magnesium mercury zinc telluride MgHg<sub>2</sub>ZnTe<sub>4</sub> [No. 156]
functional: PET-OMat-S+D3(BJ) (machine-learned potential)
lowest ω<sub>opt</sub>(Γ) (< 0 if imaginary): 15.69 cm^-1

zirconium aluminum boride ZrAlB<sub>4</sub> [No. 191]
functional: DFT-r2SCAN
atomic volume: 9.4 Å³/atom

C<sub>12</sub>H<sub>14</sub>N<sub>2</sub>O<sub>5</sub> [No. 2]
functional: r²SCAN+rVV10
C 2p orbital occupancy per atom: 2.6
barycentre of the filled part of the C 2p band referenced to the valence band edge E<sub>v</sub>: -5.22 eV
H 1s orbital occupancy per atom: 0.6
barycentre of the filled part of the H 1s band referenced to the valence band edge E<sub>v</sub>: -5.69 eV
O 2p orbital occupancy per atom: 4.8
barycentre of the filled part of the O 2p band referenced to the valence band edge E<sub>v</sub>: -3.36 eV

magnesium beryllium telluride MgBeTe<sub>2</sub> [No. 31], negative charge carriers (e⁻)
functional: r²SCAN with spin–orbit coupling
thermoelectric power at 300 K and a carrier density of 1e+18 cm⁻³: -381 μV K⁻¹
thermoelectric power at 300 K and a carrier density of 1e+19 cm⁻³: -195 μV K⁻¹
thermoelectric power at 300 K and a carrier density of 1e+20 cm⁻³: -86 μV K⁻¹
thermoelectric power at 300 K and a carrier density of 1e+21 cm⁻³: -30 μV K⁻¹

Cd4SeS3 [R3m]
functional: r²SCAN+rVV10 and r²SCAN
maximum longitudinal piezoelectric stress coefficient: 0.37 C m⁻²
maximum longitudinal piezoelectric strain coefficient: 7.5 pC/N
highest piezoelectric d constant for shear deformation: 12.9 pC/N
absolute value of the hydrostatic piezoelectric modulus d<sub>h</sub>: 0.1 pC/N
effective g<sub>33</sub> along the optimum direction: 88.5 mV m/N
largest squared electromechanical coupling coefficient for thickness vibration: 1.8 %

HfPt<sub>2</sub>Cu intermetallic [No. 139]
functional: PET-OMAD-S (machine-learned potential)
lowest ω<sub>opt</sub>(Γ) (< 0 if imaginary): 114.0 cm^-1

barium strontium oxide BaSr<sub>4</sub>O<sub>5</sub> [No. 12]
functional: DFT-r2SCAN
modulus of elasticity in shear: 53.1 GPa
Young's modulus E: 133 GPa
Poisson coefficient: 0.25
ρ<sub>calc</sub>: 5.24 g/cm³
bulk modulus: 88.2 GPa
universal elastic anisotropy index: 0.04

Nb<sub>3</sub>Pd intermetallic [No. 223]
functional: DFT-r2SCAN
ρ<sub>calc</sub>: 9.23 g/cm³
ΔE vs. competing phases: 25 meV atom⁻¹
cohesive energy (E<sub>coh</sub>): 6.01 eV/atom
electronic density of states at the Fermi level N(E<sub>F</sub>): 1.04 per eV per atom

scandium indium gallium nitride Sc<sub>2</sub>InGaN<sub>4</sub> [No. 99]
functional: evGW0@r²SCAN
theoretical E<sub>gap</sub>: 1.66 eV

potassium copper phosphide K<sub>3</sub>Cu<sub>3</sub>P<sub>2</sub> [No. 166], (0001) facet
functional: DFT-r2SCAN
γ<sub>surf</sub>: 0.30 J m-2

indium gallium phosphide In<sub>3</sub>GaP<sub>4</sub> [No. 25]
functional: DFT-PBEsol
formation energy from the elements: -0.24 eV/atom

Y<sub>2</sub>Rh<sub>5</sub>InAl<sub>2</sub> intermetallic [No. 127]
functional: DFT-r2SCAN
Y 4d orbital occupancy per atom: 1.9
yttrium 4d band centre (filled states only, Fermi level at zero): -2.63 eV
Rh 4d orbital occupancy per atom: 8.5
rhodium 4d band centre (filled states only, Fermi level at zero): -2.39 eV
In 5s orbital occupancy per atom: 1.1
indium 5s band centre (filled states only, Fermi level at zero): -6.08 eV

Sr<sub>3</sub>SbBO<sub>3</sub> [No. 194], Li<sub>Sr</sub>, 4f site at (1/3, 2/3, 0.61), at the chemical potential limit minimizing the defect formation energy
functional: r²SCAN with HSE06 band edges
remark: further charges may be stable
energy of formation for net charge 0 with the electron chemical potential at the VBM: 0.94 eV
energy of formation for net charge -1 with the electron chemical potential at the VBM: 1.97 eV

Ti6MoCu [I4/mmm], (100) surface, 8.6 Å film
functional: MACE-MPA-0 (machine-learned potential)
γ<sub>surf</sub>: 1.76 J m-2

cesium gold hydride Cs<sub>2</sub>AuH<sub>2</sub> [No. 139], (114) facet
functional: r²SCAN+rVV10
γ<sub>surf</sub>: 0.26 J m-2

yttrium magnesium uranium nitride Y<sub>2</sub>Mg<sub>3</sub>UN<sub>6</sub> [No. 12]
functional: DFT-r2SCAN
distance to the convex hull: 77 meV atom⁻¹
cohesive energy (E<sub>coh</sub>): 5.42 eV/atom
ρ<sub>calc</sub>: 6.19 g/cm³
ΔE<sub>f</sub> with SOC: -1.472 eV/atom

potassium bismuth neptunium telluride K<sub>3</sub>Bi<sub>2</sub>NpTe<sub>6</sub> [No. 12]
functional: r²SCAN+rVV10
electron density-of-states effective mass: 1.3 m_e
conduction band effective density of states N<sub>c</sub> at 300 K: 3.7e+19 cm^-3
energy separation to the next conduction band of the same spin: 0.17 eV
m<sub>h</sub>*: 12 m_e
valence-band density-of-states effective mass: 7.2 m_e
hole effective density of states (Nv) at 300 K: 4.9e+20 cm^-3

Al<sub>3</sub>InP<sub>3</sub>As [No. 156], with the lattice vectors of GaAl<sub>3</sub>P<sub>3</sub>As
functional: DFT-r2SCAN
remark: without LO-TO splitting
highest phonon wavenumber at q = 0 (without LO–TO splitting): 489 cm^-1

Rb2Gd4Cu4S9 [C2/m], at 300 K
functional: DFT-r2SCAN
upper cut-off frequency enclosing 50% of the integrated spectral thermal conductivity κ(ω) for 100 nm grains: 39 cm^-1
upper cut-off frequency enclosing 90% of the integrated spectral thermal conductivity κ(ω) for 100 nm grains: 107 cm^-1

SeBr2 [Fd-3m]
functional: r²SCAN+rVV10
partial DOS of Se 4p states at E<sub>F</sub> per eV and Se atom: 0.25
partial DOS of Br 4p states at E<sub>F</sub> per eV and Br atom: 0.067

strontium zirconium oxide Sr<sub>6</sub>ZrO<sub>8</sub> [No. 225]
functional: GW (G0W0@r²SCAN)
theoretical minimum direct band gap: 5.94 eV
Z<sub>VBM</sub>: 0.76
quasiparticle renormalization factor Z at the CBM: 0.85
theoretical E<sub>g</sub> (with SOC): 5.93 eV
theoretical min. direct gap (incl. SOC): 5.93 eV

lanthanum palladium bismuth arsenide La<sub>2</sub>Pd<sub>4</sub>BiAs<sub>3</sub> [No. 115]
functional: DFT-r2SCAN
V<sub>zz</sub> at the La nucleus: 3.63 ×10²¹ V/m²
electric field gradient asymmetry η at the lanthanum nucleus: 0.15
magnitude of e²qQ/h at the La site: 18.1 MHz
highest ν<sub>NQR</sub>(La): 3.87 MHz
V<sub>zz</sub> at the Bi nucleus: -53.4 ×10²¹ V/m²
electric field gradient asymmetry η at the bismuth nucleus: 0.00

Bi2SbSe5 [C2/m]
functional: r²SCAN+rVV10
ρ<sub>calc</sub>: 6.73 g/cm³
ΔE vs. competing phases: 44 meV atom⁻¹
cohesive energy (E<sub>coh</sub>): 3.00 eV/atom

Ba<sub>2</sub>Ge<sub>3</sub>Sn [No. 25]
functional: DFT-PBEsol
near-Fermi-level density of states (DOS, window half-width ≈ 0.2 eV): 0.449 states/eV per atom
intraband plasma frequency ω<sub>p</sub> (isotropic average): 3.879 eV
ρ<sub>0λ</sub> averaged over transport directions: 21.12 10⁻¹⁶ Ω m²

YGdAl4 [F-43m]
functional: DFT-HSE06
lowest ω<sub>opt</sub>(Γ) (< 0 if imaginary): 132.6 cm^-1

BaCuBi<sub>3</sub> intermetallic [No. 31]
functional: r²SCAN+rVV10
atomic volume: 30.3 Å³/atom

C<sub>2</sub>H<sub>5</sub>N<sub>3</sub>S<sub>2</sub> [No. 4]
functional: r²SCAN+rVV10 shifted to the HSE06 gap
zero-frequency electronic refractive index: 1.97
ion-clamped dielectric constant: 3.89
n at 589 nm: 2.06
long-wavelength refractive-index anisotropy: 0.446
Δn at 589 nm: 0.547
Abbe no.: 13

NaMo(SO4)2 [P-3]
functional: r²SCAN+U
distance to the convex hull: 0.0 meV atom⁻¹
ρ<sub>calc</sub>: 3.37 g/cm³

SrZn2N2 [P-3m1]
functional: HSEsol
magnetic moment: 0.00 μB per atom

HfTi<sub>4</sub>Cu intermetallic [No. 123]
functional: DFT-r2SCAN
theoretical E<sub>gap</sub>: 0.00 eV

La<sub>8</sub>AsSe<sub>4</sub>S<sub>3</sub> [No. 166]
functional: r²SCAN+rVV10
magnitude of e²qQ/h at the S site: 0.586 MHz
highest ν<sub>NQR</sub>(S): 0.324 MHz

As<sub>2</sub>SeS<sub>2</sub> [No. 14], Va<sub>S</sub>, 4e site at (0.37, 0.63, 0.38), most favorable growth conditions for the defect
functional: r²SCAN+rVV10 with HSE06 band edges
remark: further charges may be stable
defect formation energy with E<sub>F</sub> halfway between the VBM and CBM: 0.90 eV